Computed values

r²SCAN+rVV10 predicts that tantalum(V) fluoride (Pnma, No. 62) has a band-gap shift per unit pressure of -14.0 meV/GPa, a calculated volume deformation potential of the band gap aV of 0.21 eV, a calculated volume deformation potential of the minimum direct band gap of 0.07 eV and a hydrostatic bulk modulus of 15.1 GPa.

r²SCAN+U predicts that Rb2UCl6 (P21/c) has a saturation magnetisation μ_0M_s of 0.075 T.

r2SCAN meta-GGA predicts that MnGa2TeS3 (P1, No. 1) has an elastic stiffness constant C11 of 57.0 GPa, an elastic stiffness constant C12 of 29.2 GPa, an elastic stiffness constant C13 of 34.8 GPa, an elastic stiffness constant C22 of 61.1 GPa, an elastic stiffness constant C23 of 36.0 GPa and an elastic stiffness constant C33 of 61.2 GPa.

r²SCAN+rVV10 gives Rb4Sc3PaSe8 (R-3m) a DOS at EF with SOC of 0.56 per eV per atom.

r2SCAN meta-GGA gives Hf3NbB4 (Amm2, No. 38) a cell volume per atom of 12 Å³/atom.

r²SCAN+rVV10 gives Ba3DyInS6 (R-3c, No. 167) (remark: 4f levels left out) an E_above_hull of 0.0 meV/atom and a crystal density of 5.04 g/cc.

r²SCAN+U predicts that ZnAlVO4 (Imma, No. 74) has a bulk modulus B of 197 GPa.

r2SCAN meta-GGA predicts that Na2ZnTiO4 (I-4, No. 82) has a Zn-site Vzz of 0.83 ×10²¹ V/m², a (Vxx − Vyy)/Vzz at the Zn site of 0.00, an absolute value of eQV_zz/h at the zinc nucleus of 2.45 MHz, a highest ν_NQR(Zn) of 0.735 MHz, a Ti-site Vzz of 1.09 ×10²¹ V/m² and a (Vxx − Vyy)/Vzz at the Ti site of 0.00.

HSE06 hybrid DFT gives the (010) surface of CuGaO2 (Pna21) (ending in O over CuGa, from the bulk band edges) a CBM depth below vacuum of 5.1 eV.

r2SCAN meta-GGA predicts that KNaCuCl3 (Cmcm, No. 63) has a cell volume per atom of 24 Å³/atom.

r²SCAN with HSE06 band edges predicts that V(Ge) in PtIn6Ge2O9 (Fm-3m, No. 225) (at the defect's most favorable μ limit) (remark: further charges may be stable) has an energy of defect formation with the Fermi level at the gap centre of 4.93 eV.

r²SCAN+D3(BJ) predicts that elemental fluorine (I4/m, No. 87) (under 4 GPa) has a directionally averaged hole effective mass (harmonic mean) of 4.076 m_e.

r²SCAN+rVV10 predicts that CsNaLi6Si8O20 (C2/m, No. 12) has a calculated band-gap energy of 4.7 eV.

r²SCAN+rVV10 predicts that the (110) surface of Ba3P2 (Ia-3) (ending in P over 2 Ba, from the bulk band edges) has an E_vac − E_VBM of 3.1 eV.

r2SCAN meta-GGA gives BaCuSi2P3 (P2_1/m, No. 11) an energy separation ΔE to the next valence band of 0.63 eV.

HSE06 hybrid DFT predicts that Tl3Ba2UTe6 (C2/m, No. 12) has a calculated minimum vertical gap between the valence and conduction bands of 0.96 eV.

DFT (PBEsol) gives IrCu2Al4 (Cmmm) an E_f of -0.5 eV/atom.

PET-OMat-S (machine-learned potential) gives Ti4GeC2S (P-6m2, No. 187) a bulk modulus B of 162 GPa.

r2SCAN meta-GGA predicts that ScCoGa4 (Cmcm, No. 63) has a cell volume per atom of 16 Å³/atom.

HSE06 hybrid DFT gives a chemically disordered alloy of ZnxPt1−xO (x = 0.75) (P6_3mc, No. 186) (remark: The cell didn't keep the structure that is given, since its atoms moved up to 1.2 Å from their sites, so its values are those of a distorted form) a calculated band-gap energy of 0.7 eV.

r²SCAN+rVV10 predicts that hexagonal Ru(10-11) covered by orthorhombic HfSi(210) has a W_sep of 5.16 J/m², a closest atomic contact across the interface of 2.38 angstrom and a contact potential difference of -0.765 eV.

r²SCAN+rVV10 predicts that CaZrSb2 (R3m, No. 160) has a C_abs/V of a small sphere in water (400–700 nm) of 13 μm²/μm³ and a C_abs/V of a small sphere in water (700–1350 nm) of 7.9 μm²/μm³.

r2SCAN meta-GGA gives Mg5Pd6P (Cmmm, No. 65) a spectral extent of optical hyperbolicity of 0.00 eV and an avg. Im ε_inter for λ from 800 to 2500 nm of 33.

MGGAC predicts that FePtNi10 (C2/m, No. 12) has a DOS within ~0.4 eV of EF of 0.708 states/eV per atom, a spin polarisation near the Fermi level of -60.95 % and a highest spin moment of any atom of 3.265 Bohr magnetons.

r2SCAN meta-GGA gives NbIrSi (Pnma, No. 62) a density of electronic states at εF of 0.19 per eV per atom.

r²SCAN+rVV10 predicts that a-Si0.62Ge0.24B0.14O1.93 (remark: a learned potential made the glass) has a glass-limit thermal conductivity at room temperature from Cahill's formula of 0.90 W/(m K), a Cahill–Pohl κ_min in the high-temperature limit of 1.0 W/(m K), a longitudinal sound velocity of 5.09 km/s and a shear wave speed of 2.94 km/s.

r²SCAN with HSE06 band edges gives Cl(O) in scheelite-type lutetium vanadate (I4_1/a, No. 88) (remark: further charges may be stable) a number of unpaired electrons in the +1 charge state of 0.00 and a number of unpaired electrons in the 0 charge state of 1.

r2SCAN meta-GGA predicts that LiAsO3 (R3c) has an E_f of -1.6 eV/atom.

r²SCANh predicts that CrGe15Te8Se8 (P1, No. 1) has a calculated band-gap energy of 1.1 eV.

vdW-DF2 gives Ga4SnSe7 (Pc, No. 7) an E_f of -0.6 eV/atom.

r2SCAN meta-GGA gives Y7In3N2 (Cmmm, No. 65) an E_f of -1.0 eV/atom.

r2SCAN meta-GGA gives V substituting for Ti in a sheet of TiBr2 (25% V) (remark: doubtful: the cells may be in different spin or electronic states, so their differences needn't come from the stated change) an E_vac − E_VBM of 4.3 eV.